Calculations on LaIr<sub>6</sub>Ge<sub>3</sub>Si [P-6m2] with r2SCAN yield an electrons per atom (filled shells, Ge 4s) of 1.3, a band centre from the Fermi level (filled shells, Ge 4s) of -9.74 eV, an electrons per atom (filled shells, Ge 4p) of 2.8, a band centre from the Fermi level (filled shells, Ge 4p) of -4.57 eV, an electrons per atom (filled shells, Si 3p) of 2.7 and a band centre from the Fermi level (filled shells, Si 3p) of -5.66 eV.

Calculations on the Au-Zn-Al compound Au<sub>4</sub>Zn<sub>5</sub>Al [C2/m] with r2SCAN yield an electrons per atom (filled shells, Au 5d) of 9.7, a band centre from the Fermi level (filled shells, Au 5d) of -5.51 eV, an electrons per atom (filled shells, Zn 3d) of 10, a band centre from the Fermi level (filled shells, Zn 3d) of -8.08 eV, an electrons per atom (filled shells, Al 3p) of 3.0 and a band centre from the Fermi level (filled shells, Al 3p) of -4.56 eV.

With r2SCAN, we obtain for LaNiPdAl [R3m] an electrons per atom (filled shells, La 5d) of 2.1, a band centre from the Fermi level (filled shells, La 5d) of -2.37 eV, an electrons per atom (filled shells, La 4f) of 0.2, a band centre from the Fermi level (filled shells, La 4f) of -1.91 eV, an electrons per atom (filled shells, Ni 3d) of 8.9 and a band centre from the Fermi level (filled shells, Ni 3d) of -1.74 eV.

With r2SCAN+rVV10, we obtain for C8H14Cl2N2O2Pd [P-1] an electrons per atom (filled shells, C 2p) of 2.7, a band centre from the valence band top (filled shells, C 2p) of -5.64 eV, an electrons per atom (filled shells, O 2p) of 4.4, a band centre from the valence band top (filled shells, O 2p) of -5.39 eV, an electrons per atom (filled shells, Cl 3p) of 5.5 and a band centre from the valence band top (filled shells, Cl 3p) of -1.79 eV.

With r2SCAN+U, we obtain for the cerium niobium oxide Ce<sub>6</sub>NbO<sub>12</sub> [R-3] an electrons per atom (filled shells, O 2p) of 4.8 and a band centre from the Fermi level (filled shells, O 2p) of -4.18 eV.

With r2SCAN, we obtain for the Ca-La-Y compound CaLa<sub>4</sub>Y<sub>15</sub> [P4/mmm] an electrons per atom (filled shells, La 5d) of 2.6, a band centre from the Fermi level (filled shells, La 5d) of -1.02 eV, an electrons per atom (filled shells, La 4f) of 0.1, a band centre from the Fermi level (filled shells, La 4f) of -0.59 eV, an electrons per atom (filled shells, Y 4d) of 2.0 and a band centre from the Fermi level (filled shells, Y 4d) of -0.91 eV.

With r2SCAN+rVV10, we obtain for C<sub>5</sub>H<sub>3</sub>ClCuN<sub>2</sub>O<sub>2</sub> [Pc] an electrons per atom (filled shells, N 2p) of 3.2, a band centre from the valence band top (filled shells, N 2p) of -5.28 eV, an electrons per atom (filled shells, H 1s) of 0.6, a band centre from the valence band top (filled shells, H 1s) of -6.31 eV, an electrons per atom (filled shells, Cl 3p) of 5.6 and a band centre from the valence band top (filled shells, Cl 3p) of -1.53 eV.

Calculations on the lanthanum osmium germanide LaOsGe<sub>3</sub> [I4mm] with r2SCAN yield an electrons per atom (filled shells, La 5d) of 2.1, a band centre from the Fermi level (filled shells, La 5d) of -2.87 eV, an electrons per atom (filled shells, La 4f) of 0.2, a band centre from the Fermi level (filled shells, La 4f) of -1.72 eV, an electrons per atom (filled shells, Os 5d) of 7.2 and a band centre from the Fermi level (filled shells, Os 5d) of -2.64 eV.

Calculations on the Zn-In-Ga compound Zn<sub>6</sub>InGa<sub>6</sub> [Immm] with r2SCAN yield an electrons per atom (filled shells, Zn 3d) of 10, a band centre from the Fermi level (filled shells, Zn 3d) of -8.01 eV, an electrons per atom (filled shells, In 5s) of 1.4, a band centre from the Fermi level (filled shells, In 5s) of -4.19 eV, an electrons per atom (filled shells, In 5p) of 1.7 and a band centre from the Fermi level (filled shells, In 5p) of -4.86 eV.

Calculations on the thallium bismuth scandium telluride Tl<sub>3</sub>Bi<sub>2</sub>ScTe<sub>6</sub> [C2/m] with r2SCAN+rVV10 yield an electrons per atom (filled shells, Tl 6s) of 1.9, a band centre from the valence band top (filled shells, Tl 6s) of -5.26 eV, an electrons per atom (filled shells, Tl 6p) of 1.1, an electrons per atom (filled shells, Bi 6s) of 2.0, a band centre from the valence band top (filled shells, Bi 6s) of -11.12 eV and an electrons per atom (filled shells, Bi 6p) of 2.5.

With r2SCAN+rVV10, we obtain for As2S5 [C2/c] an electrons per atom (filled shells, As 4s) of 1.8, a band centre from the valence band top (filled shells, As 4s) of -10.29 eV, an electrons per atom (filled shells, As 4p) of 2.7, an electrons per atom (filled shells, S 3p) of 4.3 and a band centre from the valence band top (filled shells, S 3p) of -3.15 eV.

With r2SCAN, we obtain for the Au-In-Ga compound Au<sub>5</sub>InGa [P4/mmm] an electrons per atom (filled shells, Ga 4s) of 1.3, a band centre from the Fermi level (filled shells, Ga 4s) of -7.30 eV, an electrons per atom (filled shells, Ga 4p) of 2.5 and a band centre from the Fermi level (filled shells, Ga 4p) of -4.27 eV.